PET-OMat-S (machine-learned potential) gives AlBNAs (R3m) a wavenumber of the lowest-lying optical phonon at the Brillouin zone centre (negative if imaginary) of 154.3 cm^-1.
PET-OMat-S (machine-learned potential) gives TaNb3 (P4/mmm, tetragonal) a wavenumber of the lowest-lying optical phonon at the Brillouin zone centre (negative if imaginary) of 89.80 cm^-1.
MACE-MPA-0 (machine-learned potential) gives NiZnAl4 (I422, tetragonal) a wavenumber of the lowest-lying optical phonon at the Brillouin zone centre (negative if imaginary) of 124.5 cm^-1.
GFN1-xTB (tight binding) gives wurtzite BP (P63mc) (+2% biaxial strain in the (0001) plane, other dimensions held) a wavenumber of the lowest-lying optical phonon at the Brillouin zone centre (negative if imaginary) of 191.7 cm^-1.
MACE-MPA-0 (machine-learned potential) gives GeTiCSn (Pmm2) (remark: doubtful: it relaxed to a cell whose proportions differ from the given one's by over 8%) a wavenumber of the lowest-lying optical phonon at the Brillouin zone centre (negative if imaginary) of 62.51 cm^-1.
LDA predicts that potassium lanthanum sulfide (KLaS2) (R-3m, rhombohedral) ((0001) biaxial strain, ε = +4.5%) has a wavenumber of the lowest-lying optical phonon at the Brillouin zone centre (negative if imaginary) of 98.07 cm^-1.
PBEsol gives 2H-germanium carbide a wavenumber of the lowest-lying optical phonon at the Brillouin zone centre (negative if imaginary) of 150.0 cm^-1, a direction-averaged lattice contribution to the thermal conductivity at room temperature of 245.4 W/m-K, an in-plane (⊥ c) lattice thermal conductivity at room temperature of 249.9 W/m-K, a c-axis κ_lat at room temperature of 236.5 W/m-K and an orientation-averaged phonon thermal conductivity at room temperature for isotopically pure material of 832.9 W/m-K.
PET-OMAD-S (machine-learned potential) predicts that Mg3NF3 (Pm-3m, cubic) ((111) biaxial strain, ε = -1.2%) has a wavenumber of the lowest-lying optical phonon at the Brillouin zone centre (negative if imaginary) of 185.9 cm^-1, a direction-averaged lattice contribution to the thermal conductivity at room temperature of 18.89 W/m-K, an in-plane (⊥ c) lattice thermal conductivity at room temperature of 18.53 W/m-K, a c-axis κ_lat at room temperature of 19.60 W/m-K and an orientation-averaged phonon thermal conductivity at room temperature for isotopically pure material of 19.46 W/m-K.
PBEsol gives TiRuNiAl (P4mm) a wavenumber of the lowest-lying optical phonon at the Brillouin zone centre (negative if imaginary) of 170.9 cm^-1, a 300 K lattice-scattering resistivity in the basal plane of 15.90 micro-ohm cm, a ρph(300 K) along c of 44.50 micro-ohm cm, a λep of 0.251 and an electronic MFP λe (T = 300 K) of 15.55 nm.
PET-OMAD-S (machine-learned potential) predicts that YAlN2 (P3m1, trigonal) (pressure: 6 GPa) has a wavenumber of the lowest-lying optical phonon at the Brillouin zone centre (negative if imaginary) of 166.9 cm^-1.
PBEsol predicts that ZrWC (P3m1, trigonal) has a wavenumber of the lowest-lying optical phonon at the Brillouin zone centre (negative if imaginary) of 132.4 cm^-1.
EAM (force field) predicts that Co2Ni3Cu3 (P4mm) has a wavenumber of the lowest-lying optical phonon at the Brillouin zone centre (negative if imaginary) of 73.35 cm^-1.
MACE-MPA-0 (machine-learned potential) predicts that ScInN2 (P3m1, trigonal) has a wavenumber of the lowest-lying optical phonon at the Brillouin zone centre (negative if imaginary) of 79.19 cm^-1.
PET-MAD-S 1.6 (machine-learned potential) gives AlB2-type scandium diboride a wavenumber of the lowest-lying optical phonon at the Brillouin zone centre (negative if imaginary) of 423.1 cm^-1.
PBEsol predicts that potassium vanadium trifluoride (KVF3) (Pm-3m, cubic) (using the KMgF3 cell parameters) has a wavenumber of the lowest-lying optical phonon at the Brillouin zone centre (negative if imaginary) of 114.4 cm^-1.
PBE gives ditantalum boride (Ta2B) (P-3m1, trigonal) a wavenumber of the lowest-lying optical phonon at the Brillouin zone centre (negative if imaginary) of 121.8 cm^-1.